First-principles data

orthorhombic BaPt2B in Ima2 was studied in r²SCAN, where its elastic constant (C44) equals 43.5 GPa, its elastic constant (C55) equals 23.5 GPa and its elastic constant (C66) equals 23.8 GPa.
Within r²SCAN, monoclinic La2RuAg in P2/m is found to have an elastic constant (C11) of 82.7 GPa, an elastic constant (C12) of 36.6 GPa, an elastic constant (C13) of 42.1 GPa, an elastic constant (C22) of 102 GPa, an elastic constant (C23) of 60.8 GPa and an elastic constant (C33) of 86.9 GPa.